DFT results

Q: What does r2SCAN+U give for Co2TeO6 (P42/mnm) (at 600 K)?
A: The median free path (heat carriers) is 37 nm, the median speed (heat carriers) is 4.4 km/s and the median lifetime (heat carriers) is 8.1 ps.

Q: What does r2SCAN+rVV10 give for C₁₅H₁₄FeO₄ (Cc)?
A: The computed least direct gap is 2.70 eV.

Task: estimate the r2SCAN+rVV10 with HSE06 band edges result for praseodymium substituting for calcium (PrCa) in BaCaZnP₂ (Cmc2₁) (remark: 4f levels left out).
Answer: transition level above valence band (+1/0) 1.18 eV and transition level below conduction band (+1/0) 0.02 eV

Q: What does r²SCAN give for a CsAgI₂(100) slab (C2/c)?
A: The surface energy is 0.11 J/m².

Q: What does r²SCAN give for Y₄Rh (I4₁/amd)?
A: The states at the Fermi level is 0.92 per eV per atom.

Task: estimate the r²SCAN result for 2H-YCuO₂.
Answer: nearest neighbours (Cu–O) 1.81 Å and nearest neighbours (Y–O) 2.28 Å

Task: estimate the r2SCAN+U result for CsFeMo2O8 (P-3).
Answer: highest phonon frequency 967 cm-1, mean phonon frequency 358 cm-1, Debye temperature of the mean phonon frequency 688 K, widest phonon gap 364 cm-1, zero point energy 66.7 meV/atom and isochoric specific heat at 298 K 0.447 J/(g K)

Q: What does SevenNet-0 (machine-learned potential) give for LuCr₄C₄ (I4/m)?
A: The energy of formation is -0.33 eV per atom.

Task: estimate the r²SCAN result for Ac₂In(SH)S₄ (Cmc2₁).
Answer: mean electron mass 0.34 electron masses

Experiment gives HfSi (Pnma) a density of 10.28 g/cm³ (X-ray).
Task: estimate the r²SCAN result for HfSi (P63/mmc).
Answer: density 7.219 g/cm³, mean distance to the nearest neighbour 2.613 Å, lattice constant a 4.583 Å, lattice constant c 5.225 Å and shortest distance from Hf to another atom 2.613 Å

Task: estimate the r²SCAN result for Au₆InSn (I4/mmm).
Answer: mean Bader charge (Au) -0.29 e, mean Bader charge (In) 0.89 e and mean Bader charge (Sn) 0.85 e

Task: estimate the r²SCAN result for La₇Rh₃ (P6₃mc).
Answer: plasma energy (a) 1.7 eV and plasma energy (c) 2.2 eV

Q: What does PET-MAD-S 1.6 (machine-learned potential) give for Ca₄GaSb (P4/mmm)?
A: The shear modulus (Hill average) is 16.98 GPa, the Young's modulus (Hill average) is 43.29 GPa, the elastic constant C11 is 49.28 GPa, the elastic constant C12 is 29.44 GPa, the elastic constant C13 is 15.45 GPa and the elastic constant C33 is 69.00 GPa.

Q: What does HSE give for Y6Ge2Te3S (C2/m)?
A: The computed band gap with spin-orbit coupling is 0.00 eV.

Q: What does HSE give for InGeTe₂ (R3̄m) (under uniaxial strain of +1% in the [11̄00] direction)?
A: The lowest optical phonon at the zone centre (negative if imaginary) is 18.85 cm⁻¹.

Q: What does r2SCAN+rVV10 give for a-In₂₁.₄Sn₉.₉Zn₈.₃O₆₀.₃ (remark: a learned potential made the glass; this method failed its lab check; its conductivities tend to be low)?
A: The Allen-Feldman thermal conductivity at 300 K is 0.800 W/(m K) and the thermal diffusivity at 300 K is 0.314 mm²/s.

Task: estimate the r²SCAN result for K₂PtC₂ (P3̄m1).
Answer: computed smallest direct gap 1.078 eV

Q: What does HSE give for a defect pair of strontium substituting for hafnium and fluorine substituting for oxygen (SrHf–FO) in HfZrO₄ (HZO) (Pc) (ordered alloy phase) (remark: the host may rearrange around F_O–Sr_Hf(+2); the host may rearrange around Sr_Hf(+2))?
A: The binding energy (positive if they attract) (Fermi level at the host's own trapped hole's level) is 0.13 eV.

Task: estimate the r2SCAN+rVV10 result for Na₂O₂·8H₂O (C2/c).
Answer: mean Bader charge (Na) 0.89 e, mean Bader charge (O) -1.17 e and mean Bader charge (H) 0.62 e

Task: estimate the r²SCAN result for Ta₈W₂Ru (C2/m).
Answer: interband ε2 (0.5 eV) 79, interband ε2 (0.75 eV) 49, interband ε2 (1 eV) 41, interband ε2 (1.25 eV) 36, interband ε2 (1.5 eV) 30 and interband ε2 (2 eV) 26

Q: What does r²SCAN give for BaCaPt₂As₂ (P3̄m1)?
A: The interband ε2 (0.5 eV) is 7.0, the interband ε2 (0.75 eV) is 2.0, the interband ε2 (1 eV) is 5.8, the interband ε2 (1.25 eV) is 22, the interband ε2 (1.5 eV) is 20 and the interband ε2 (2 eV) is 5.4.

Q: What does r²SCAN give for Mg₃SeS₂ (Cc)?
A: The shear modulus is 20.0 GPa, the Young's modulus is 53.5 GPa, the Poisson ratio is 0.34, the density is 2.51 g/cm³, the hydrostatic bulk modulus is 56.2 GPa and the universal anisotropy index is 1.3.

Q: What does r²SCAN give for Ti₅MnIr₆ (P2/m)?
A: The sizes of spin moments (with spin-orbit coupling, Mn) is 3.88 μB.

Q: What does PET-OMat-S (machine-learned potential) give for Na₂ScSbS₄ (P2/m) (remark: without LO-TO splitting)?
A: The top optical phonon is 290 cm⁻¹.

Task: estimate the r2SCAN+rVV10 with HSE06 band edges result for a Si(100)/K₂HgO₂(001) heterostructure.
Answer: valence offset (film less substrate) -0.125 eV and conduction offset (film less substrate) -2.30 eV

Task: estimate the r²SCAN result for Fe₂Zn (I4₁/amd).
Answer: reflectance (450 nm) 54 %, reflectance (550 nm) 62 %, reflectance (633 nm) 63 % and reflectance (650 nm) 63 %

Task: estimate the r²SCAN result for ScPuS₃ (Pnma).
Answer: energy of formation -2.17 eV per atom

Task: estimate the r²SCAN result for BaSrAg (I4mm).
Answer: interband ε2 (0.5 eV) 18, interband ε2 (0.75 eV) 22, interband ε2 (1 eV) 24, interband ε2 (1.25 eV) 26, interband ε2 (1.5 eV) 17 and interband ε2 (2 eV) 7.9

Q: What does r2SCAN+rVV10 give for C₁₃H₁₆N₂O₃Pd (P1̄)?
A: The electrons per atom (filled shells, C 2p) is 2.7, the band centre from the valence band top (filled shells, C 2p) is -5.29 eV, the electrons per atom (filled shells, O 2p) is 4.7 and the band centre from the valence band top (filled shells, O 2p) is -4.10 eV.

Task: estimate the r²SCAN result for HfTa₅ (Cmmm).
Answer: width of hyperbolic range 0.00 eV and mean interband ε2 from 800 to 2500 nm 32

Task: estimate the HSE result for Fe₆Ga₂N (P4/mmm).
Answer: largest spin moment on one atom 2.830 μB

Q: What does r²SCAN give for Pb₃IrO₇ (Cmcm)?
A: The energy above hull is 24 meV/atom, the cohesive energy is 4.27 eV/atom, the density is 10.33 g/cm³ and the formation energy with spin-orbit coupling is -0.972 eV/atom.